First-principles data

Fr2(OH)Cl (space group P21/m)
functional: r2SCAN+rVV10
volume of the conventional unit cell (Z = 2): 290.2 Å³